cubic PtGeTe [P2₁3] by DFT (r2SCAN) => ΔE(VB1–VB2) 0.52 eV
cubic AlVTa₆ [Pm3̄] by DFT (r2SCAN) => EFG V_zz (Ta) 28.4 ×10²¹ V/m², EFG asymmetry parameter η at the Ta site 0.71, magnitude of e²qQ/h at the Ta site 2179 MHz, highest Ta NQR frequency 442 MHz, EFG V_zz (V) 0.00 ×10²¹ V/m², EFG V_zz (Al) 0.00 ×10²¹ V/m²
ScHSe [P-6m2] by DFT (r2SCAN) => average volume per atom 13.9 Å^3/atom
monoclinic P₂S₃ (diphosphorus trisulfide) [P2₁/c] by r²SCAN+D3(BJ) => minimum optical phonon frequency ω_min at the Γ point (imaginary modes negative) 21.03 1/cm
PtScF6 [P-1] by DFT (r2SCAN) => 11 component of the elastic stiffness tensor in Voigt notation 49.9 GPa, 12 component of the elastic stiffness tensor in Voigt notation -2.4 GPa, 13 component of the elastic stiffness tensor in Voigt notation 25.3 GPa, 22 component of the elastic stiffness tensor in Voigt notation 40.6 GPa, 23 component of the elastic stiffness tensor in Voigt notation 25.5 GPa, 33 component of the elastic stiffness tensor in Voigt notation 68.1 GPa
monoclinic Cu₂B₂Se₃S [C2], free carriers (electrons) by r²SCAN + SOC => 900 K Seebeck coefficient when doped to 1e+18 carriers per cubic centimeter -609 uV/K, 900 K Seebeck coefficient when doped to 1e+19 carriers per cubic centimeter -413 uV/K, 900 K Seebeck coefficient when doped to 1e+20 carriers per cubic centimeter -235 uV/K, 900 K Seebeck coefficient when doped to 1e+21 carriers per cubic centimeter -102 uV/K
EuVO4 [I41/a] by DFT (r2SCAN) => magnitude of e²qQ/h at the O site 1.79 MHz, highest O NQR frequency 0.497 MHz
PtNb2S6 [C2/m] by TM (remark: doubtful: it includes the strain energy of another functional's geometry) => formation energy from the elements -0.95 eV/atom
LiCo2O4 [C2/c] by r²SCAN+U => electron mass in a direction 22° away from the perpendicular to the b–c plane 6.6 m0, effective mass of electrons at an angle of 22° to the crystallographic c axis 10 m0, m_e*[010] 11 m0
WRu3 [Imm2] by DFT (r2SCAN) => L* (CIELAB colour) 85, redness (a*) 0.00, b* value -1, metric chroma C*_ab 1
tetragonal SnZn₄Ni₁₅ [P4/mmm] by DFT (r2SCAN) => shortest Ni–Ni bond length 2.48 Å, closest Ni–Zn contact distance 2.49 Å, closest Ni–Sn contact distance 2.54 Å
monoclinic HgAg₄Ge₂S₇ [Cc] by optPBE-vdW => theoretical energy gap 0.59 eV
tetragonal Au₆PtAg [I4/mmm], +2.25% biaxial strain parallel to (110), zero out-of-plane strain by PET-OMat-S (machine-learned potential) => E_strained − E_unstrained 14.66 meV per atom, mean in-plane stress σ_∥ (positive = tensile) 5.561 GPa
hexagonal CdSe(101̄0)/cubic ScPdSb(100) interface by r²SCAN+rVV10 with HSE06 band edges => valence band step from ScPdSb to CdSe -1.65 eV, conduction band step from ScPdSb to CdSe -0.590 eV
C2H6MnO6P2 [P-1] by r²SCAN+rVV10 => 11 component of the elastic stiffness tensor in Voigt notation 88.0 GPa, 12 component of the elastic stiffness tensor in Voigt notation 38.2 GPa, 13 component of the elastic stiffness tensor in Voigt notation 48.4 GPa, 22 component of the elastic stiffness tensor in Voigt notation 101 GPa, 23 component of the elastic stiffness tensor in Voigt notation 38.9 GPa, 33 component of the elastic stiffness tensor in Voigt notation 116 GPa
orthorhombic GaAu₅Mg₂ [Pbam] by DFT (r2SCAN) => average volume per atom 17.1 Å^3/atom
FeNi3Rh2 [C2/m] by DFT (r2SCAN) => magnetic moment 1.17 Bohr magnetons per atom
rhombohedral Pb₃GeBr₈ [R3̄m] by hybrid DFT (HSE06) => theoretical energy gap 2.72 eV
rhombohedral Zn₁₅Mg₂Sr₂ [R3̄m] by DFT (r2SCAN) => width of the photon-energy range with hyperbolic dispersion 0.00 eV, mean ε2 over 800–2500 nm (interband only, no Drude term) 56
monoclinic Zn₂Ag₂TeO₆ [C2/m], free carriers (electrons) by r²SCAN + SOC => 900 K Seebeck coefficient when doped to 1e+18 carriers per cubic centimeter -528 uV/K, 900 K Seebeck coefficient when doped to 1e+19 carriers per cubic centimeter -340 uV/K, 900 K Seebeck coefficient when doped to 1e+20 carriers per cubic centimeter -157 uV/K
orthorhombic Ba₅As₄ [Cmce], (100) surface, As-terminated, with 2 Ba beneath, from the bulk band edges by hybrid DFT (HSE06) => surface electron affinity (EA) 3.18 eV
amorphous Si86Na14 oxide by r²SCAN with HSE06's shift (remark: a learned potential made the glass) => theoretical optical gap E_opt from Tauc extrapolation 7.043 eV, refractive index (633 nm) 1.471
KHCl2 [R-3m] by BEEF-vdW => minimum optical phonon frequency ω_min at the Γ point (imaginary modes negative) -43.18 1/cm
monoclinic SrB₂S₄ [P2₁/c] by DFT (r2SCAN) => κ_L along the highest-κ direction at 300 K (r2SCAN, BTE) 2.94 W/m·K
CaNi2B [P6222] by DFT (r2SCAN) => width of the photon-energy range with hyperbolic dispersion 0.00 eV, mean ε2 over 800–2500 nm (interband only, no Drude term) 40
tetragonal MgK₂H₄ [I4/mmm], (001) surface, 13.4 Å thick layer by PBEsol+D3 (remark: doubtful: it includes the strain energy of another functional's geometry) => E_surf 0.25 J/m^2
MnAu2Ga [Fm-3m], Ge substituting for Ga, 1 in 8 by DFT (PBEsol) (remark: doubtful) => net magnetic moment of the simulation cell (spin only) 31.42 Bohr magnetons
MgPtTaO6 [P42nm] by DFT (r2SCAN) => ρλ along the worst axis 92.9 ×10⁻¹⁶ Ω m², transport spin polarisation -97 %
Mg0.125Zn0.875O/Mg0.25Cd0.25Zn0.5O on Mg0.125Zn0.875O(10−10) by HSE06 + SOC (remark: this method failed a lab check: barrier for holes) => valence band step from Mg₀.₂₅Cd₀.₂₅Zn₀.₅O to Mg₀.₁₂₅Zn₀.₈₇₅O 0.131 eV
tetragonal InRh₂Mg [P4/mmm], neutral indium-on-rhodium antisite (In_{Rh}), 32-atom supercell by DFT (r2SCAN) => DOS within ~0.4 eV of E_F 0.259 states/eV per atom
tetragonal NiIr₂O₆ [P4₂/mnm], (100) surface, 4.4 Å thick layer by PBEsol+DMFT => long-time d-shell moment in the paramagnet (maximum over sites) 1.424 Bohr magnetons, largest equal-time local magnetic moment of any d shell 1.715 Bohr magnetons
Ni3Rh4 [Immm] by DFT (r2SCAN) => bare plasma frequency ω_pl 5.31 eV, root-mean-square Fermi velocity 3.46 ×10⁵ m/s, electrical resistivity times electron MFP 6.87 ×10⁻¹⁶ Ω m², minimum plasma frequency 4.37 eV, maximum Drude plasma frequency 6.41 eV, ρλ product along the best axis 4.89 ×10⁻¹⁶ Ω m²